Simulation summary

## Ba2PtAuAl4 [Amm2]
DFT-r2SCAN results
Ba 5d partial density of states at the Fermi level per eV per Ba atom: 0.69
Pt 5d partial density of states at the Fermi level per eV per Pt atom: 0.20
Au 5d partial density of states at the Fermi level per eV per Au atom: 0.076
Al 3p partial density of states at the Fermi level per eV per Al atom: 0.44

## Mg14CuGa [P-6m2]
DFT-r2SCAN results
Cu 3d partial density of states at the Fermi level per eV per Cu atom: 0.048
Ga 4s partial density of states at the Fermi level per eV per Ga atom: 0.073
Ga 4p partial density of states at the Fermi level per eV per Ga atom: 0.40

## BaAlSn3 [I4mm, #107]
DFT-r2SCAN results
Ba 5d partial density of states at the Fermi level per eV per Ba atom: 0.26
Al 3p partial density of states at the Fermi level per eV per Al atom: 0.16
Sn 5s partial density of states at the Fermi level per eV per Sn atom: 0.061
Sn 5p partial density of states at the Fermi level per eV per Sn atom: 0.33

## Sc4Mg3Al [R-3m, #166]
DFT-r2SCAN results
Sc 3d partial density of states at the Fermi level per eV per Sc atom: 1.44
Al 3p partial density of states at the Fermi level per eV per Al atom: 0.22